PbAu<sub>2</sub>Ag in Cmc2<sub>1</sub>; MACE-MPA-0 (machine-learned potential); volume of the conventional unit cell (16 atoms): 349.0 Å³; volume per atom: 21.81 Å³
Pt7Zn in Fm-3m; BEEF-vdW; volume of the unit cell (32 atoms): 501.7 Å³
ε1-Cu<sub>3</sub>Ge; DFT-r2SCAN; conventional cell volume: 98.96 Å³; number of atoms in the cell: 8; volume per atom: 12.37 Å³
ZnSnPb<sub>2</sub>Se<sub>4</sub> in Pm; DFT-PBEsol; conventional cell volume (Z = 1): 240.0 Å³
AgSbTe<sub>2</sub> in Cmmm; AM05; volume of the conventional unit cell: 215.1 Å³; number of atoms in the cell: 8
Ta<sub>2</sub>Sr<sub>3</sub>O<sub>3</sub>S<sub>4</sub> in P6<sub>3</sub>; DFT (LDA); cell volume V: 468.9 Å³; number of formula units Z: 2
PdPt<sub>3</sub>Ge<sub>2</sub>Si<sub>2</sub> in Pm; PET-OMAD-S (machine-learned potential); cell volume (Z = 1): 123.6 Å³
GaInPAs in R3m; PET-OMat-S (machine-learned potential); unit-cell volume (hexagonal axes): 301.5 Å³; number of formula units Z: 3
Cu<sub>2</sub>SrF<sub>6</sub> in C2/c; r2SCAN+rVV10; volume of the conventional unit cell: 1869 Å³; number of formula units Z: 16
Ir<sub>3</sub>UB<sub>2</sub> in P6/mmm; DFT (LDA); cell volume (Z = 1): 77.72 Å³
PdLa<sub>2</sub>Se<sub>4</sub> in P4/mmm; r2SCAN+rVV10; unit-cell volume: 186.8 Å³; number of formula units Z: 1
TaNi<sub>2</sub>ScO<sub>6</sub> in R3; DFT-PBEsol; unit-cell volume (hexagonal axes, Z = 3): 316.5 Å³
HgAuMg<sub>4</sub> in Pmc2<sub>1</sub>; DFT-r2SCAN; conventional cell volume (12 atoms): 237.7 Å³
Ba2Mg5Ag5 in Pmmm; DFT-r2SCAN; unit cell volume (Z = 1): 297.6 Å³
InB3N4 in P-43m; DFT-PBEsol; conventional cell volume (Z = 1): 63.88 Å³
Ba<sub>3</sub>S<sub>2</sub>Se in P-3m1; DFT-r2SCAN; unit cell volume: 205.5 Å³; number of atoms in the cell: 6; volume per atom: 34.25 Å³
Pb<sub>7</sub>Nb<sub>10</sub> in P-31m; PET-MAD-S 1.6 (machine-learned potential); unit cell volume (Z = 1): 361.7 Å³
In3AlP4 in R3m; DFT-HSE06; unit-cell volume (hexagonal axes, 24 atoms): 583.9 Å³
AlRbS<sub>2</sub> in Ama2; PET-OMat-S (machine-learned potential); unit cell volume: 526.6 Å³; number of formula units Z: 4
Fe<sub>2</sub>MnN<sub>3</sub> in I-4m2; DFT-r2SCAN; unit cell volume (Z = 2): 130.1 Å³; volume per atom: 10.84 Å³
BiIn<sub>2</sub>Se in R-3m; MACE-MPA-0 (machine-learned potential); unit cell volume (hexagonal axes, Z = 3): 341.8 Å³; volume per atom: 28.48 Å³
URb<sub>2</sub>Se<sub>2</sub>Br<sub>2</sub> in I4/mmm; r2SCAN+rVV10; volume of the unit cell: 522.8 Å³; number of atoms in the cell: 14; volume per atom: 37.34 Å³
CuAgNiCo in Pmm2; EAM (force field); unit cell volume: 52.29 Å³; number of formula units Z: 1; volume per atom: 13.07 Å³
Co<sub>2</sub>MgBaN<sub>2</sub> in P4<sub>2</sub>/mcm; DFT-r2SCAN; unit cell volume: 186.8 Å³; number of formula units Z: 2